DFT results

Q: What does r2SCAN give for TlIO4 [I41/a] (at 300 K)?
A: The κL is 0.68 W/m·K, the isotopically pure lattice thermal conductivity is 0.68 W/m·K, the lattice thermal conductivity of a polycrystal with 100 nm grains is 0.61 W/m·K, the lattice thermal diffusivity (D_lat) is 0.38 mm²/s, the volumetric specific heat at constant volume is 1.81 MJ/(m³ K) and the heat-capacity-weighted anharmonic linewidth (% of frequency) is 7.8.

Q: What does r2SCAN give for orthorhombic Fe2CuS3 (at a temperature of 300 K)?
A: The κph ∥ a is 6.6 W/m·K, the phonon thermal conductivity along b is 6.6 W/m·K and the phonon thermal conductivity parallel to c is 6.7 W/m·K.

Task: estimate the r2SCAN result for BaGe4O9 [P321, #150] (at a temperature of 600 K).
Answer: κL 2.0 W/m·K, isotopically pure lattice thermal conductivity 2.0 W/m·K, lattice thermal conductivity of a polycrystal with 100 nm grains 1.8 W/m·K, lattice thermal diffusivity (D_lat) 0.71 mm²/s, volumetric specific heat at constant volume 2.81 MJ/(m³ K) and heat-capacity-weighted anharmonic linewidth (% of frequency) 3.0

Task: estimate the r2SCAN result for Ga2MnS4 [P-42m, #111] (at a temperature of 300 K).
Answer: κph ∥ a 18 W/m·K, phonon thermal conductivity along b 18 W/m·K and phonon thermal conductivity parallel to c 9.4 W/m·K

Task: estimate the r2SCAN+U result for Ba7CrB6O18 [P-1, #2] (at a temperature of 300 K).
Answer: κph ∥ a 1.1 W/m·K, phonon thermal conductivity along b 1.1 W/m·K and phonon thermal conductivity parallel to c 1.2 W/m·K

Q: What does r2SCAN give for Ru2MgO6 [P-31m, #162] (at a temperature of 600 K)?
A: The κph ∥ a is 2.8 W/m·K, the phonon thermal conductivity along b is 2.8 W/m·K and the phonon thermal conductivity parallel to c is 1.8 W/m·K.

Q: What does r2SCAN+U give for inverse trirutile Cr2TeO6 (at a temperature of 600 K)?
A: The κph ∥ a is 16 W/m·K, the phonon thermal conductivity along b is 16 W/m·K and the phonon thermal conductivity parallel to c is 22 W/m·K.

Task: estimate the r2SCAN+rVV10 result for HfMnSe4 [P2/m, #10] (at a temperature of 300 K).
Answer: κph ∥ a 5.2 W/m·K, phonon thermal conductivity along b 9.0 W/m·K and phonon thermal conductivity parallel to c 1.2 W/m·K

Task: estimate the r2SCAN result for Mg2VSbO6 [R3] (at 300 K).
Answer: κL 12 W/m·K, isotopically pure lattice thermal conductivity 12 W/m·K, lattice thermal conductivity of a polycrystal with 100 nm grains 7.1 W/m·K, lattice thermal diffusivity (D_lat) 4.2 mm²/s, volumetric specific heat at constant volume 2.91 MJ/(m³ K) and heat-capacity-weighted anharmonic linewidth (% of frequency) 1.2

Task: estimate the r2SCAN+rVV10 result for Pd3P2S8 [P-3m1, #164] (at a temperature of 600 K).
Answer: κL 1.3 W/m·K, isotopically pure lattice thermal conductivity 1.4 W/m·K, lattice thermal conductivity of a polycrystal with 100 nm grains 1.1 W/m·K, lattice thermal diffusivity (D_lat) 0.78 mm²/s, volumetric specific heat at constant volume 1.73 MJ/(m³ K) and heat-capacity-weighted anharmonic linewidth (% of frequency) 2.3

Task: estimate the r2SCAN+rVV10 result for Bi2MgSr2 [Cmc21, #36] (at a temperature of 600 K).
Answer: κL 0.77 W/m·K, isotopically pure lattice thermal conductivity 0.77 W/m·K, lattice thermal conductivity of a polycrystal with 100 nm grains 0.61 W/m·K, lattice thermal diffusivity (D_lat) 0.66 mm²/s, volumetric specific heat at constant volume 1.17 MJ/(m³ K) and heat-capacity-weighted anharmonic linewidth (% of frequency) 4.5

Task: estimate the r2SCAN+U result for BaCrAs2O8 [C2/m, #12] (at a temperature of 600 K).
Answer: κL 1.5 W/m·K, isotopically pure lattice thermal conductivity 1.5 W/m·K, lattice thermal conductivity of a polycrystal with 100 nm grains 1.4 W/m·K, lattice thermal diffusivity (D_lat) 0.57 mm²/s, volumetric specific heat at constant volume 2.66 MJ/(m³ K) and heat-capacity-weighted anharmonic linewidth (% of frequency) 7.4

Q: What does r2SCAN+U give for NiPtO4 [Cmmm] (at 600 K)?
A: The κL is 21 W/m·K, the isotopically pure lattice thermal conductivity is 21 W/m·K, the lattice thermal conductivity of a polycrystal with 100 nm grains is 14 W/m·K, the lattice thermal diffusivity (D_lat) is 5.8 mm²/s, the volumetric specific heat at constant volume is 3.62 MJ/(m³ K) and the heat-capacity-weighted anharmonic linewidth (% of frequency) is 1.4.

Q: What does r2SCAN give for Cs2Li3GaO4 [Ibam] (at 300 K)?
A: The κL is 3.2 W/m·K, the isotopically pure lattice thermal conductivity is 3.2 W/m·K, the lattice thermal conductivity of a polycrystal with 100 nm grains is 2.8 W/m·K, the lattice thermal diffusivity (D_lat) is 1.4 mm²/s, the volumetric specific heat at constant volume is 2.24 MJ/(m³ K) and the heat-capacity-weighted anharmonic linewidth (% of frequency) is 3.4.

Task: estimate the r2SCAN+U result for MnSrBaO4 [I4mm, #107] (at a temperature of 600 K).
Answer: κph ∥ a 4.0 W/m·K, phonon thermal conductivity along b 4.0 W/m·K and phonon thermal conductivity parallel to c 2.0 W/m·K

Q: What does r2SCAN give for dolomite-type SrSnB2O6 (at a temperature of 600 K)?
A: The κph ∥ a is 4.4 W/m·K, the phonon thermal conductivity along b is 4.4 W/m·K and the phonon thermal conductivity parallel to c is 2.6 W/m·K.

Q: What does r2SCAN give for Y3NaSiS7 [P63, #173] (at a temperature of 600 K)?
A: The κph ∥ a is 1.1 W/m·K, the phonon thermal conductivity along b is 1.1 W/m·K and the phonon thermal conductivity parallel to c is 1.4 W/m·K.

Task: estimate the r2SCAN result for V3Se4 [C2/m, #12] (at a temperature of 300 K).
Answer: κL 7.5 W/m·K, isotopically pure lattice thermal conductivity 7.7 W/m·K, lattice thermal conductivity of a polycrystal with 100 nm grains 5.0 W/m·K, lattice thermal diffusivity (D_lat) 3.7 mm²/s, volumetric specific heat at constant volume 2.00 MJ/(m³ K) and heat-capacity-weighted anharmonic linewidth (% of frequency) 0.83

Q: What does r2SCAN+rVV10 give for RbTmS2 [R-3m] (at 300 K)?
A: The κph ∥ a is 5.9 W/m·K, the phonon thermal conductivity along b is 5.9 W/m·K and the phonon thermal conductivity parallel to c is 3.2 W/m·K.

Task: estimate the r2SCAN result for InPS4 [I-4, #82] (at a temperature of 300 K).
Answer: κL 3.9 W/m·K, isotopically pure lattice thermal conductivity 3.9 W/m·K, lattice thermal conductivity of a polycrystal with 100 nm grains 2.4 W/m·K, lattice thermal diffusivity (D_lat) 2.7 mm²/s, volumetric specific heat at constant volume 1.42 MJ/(m³ K) and heat-capacity-weighted anharmonic linewidth (% of frequency) 1.3

Task: estimate the r2SCAN result for Cr4FeCuSe8 [F-43m, #216] (at a temperature of 600 K).
Answer: κL 4.8 W/m·K, isotopically pure lattice thermal conductivity 4.8 W/m·K, lattice thermal conductivity of a polycrystal with 100 nm grains 2.9 W/m·K, lattice thermal diffusivity (D_lat) 2.4 mm²/s, volumetric specific heat at constant volume 2.00 MJ/(m³ K) and heat-capacity-weighted anharmonic linewidth (% of frequency) 1.8

Q: What does r2SCAN give for β-Nb2C (at a temperature of 600 K) (remark: metallic, and in good metals electrons carry most of the heat; by r2SCAN, their part is 20 W/(m K) at 300 K; the lattice part leaves out scattering by electrons, so may be too high)?
A: The κph ∥ a is 20 W/m·K, the phonon thermal conductivity along b is 20 W/m·K and the phonon thermal conductivity parallel to c is 22 W/m·K.

Task: estimate the r2SCAN result for MgB2C2 [Pnnm] (at 300 K).
Answer: κL 49 W/m·K, isotopically pure lattice thermal conductivity 56 W/m·K, lattice thermal conductivity of a polycrystal with 100 nm grains 32 W/m·K, lattice thermal diffusivity (D_lat) 22 mm²/s, volumetric specific heat at constant volume 2.25 MJ/(m³ K) and heat-capacity-weighted anharmonic linewidth (% of frequency) 0.85

Q: What does r2SCAN give for B19 PtV (at a temperature of 600 K) (remark: metallic, and in good metals electrons carry most of the heat; by r2SCAN, their part is 27 W/(m K) at 300 K; the lattice part leaves out scattering by electrons, so may be too high)?
A: The κph ∥ a is 5.7 W/m·K, the phonon thermal conductivity along b is 13 W/m·K and the phonon thermal conductivity parallel to c is 4.8 W/m·K.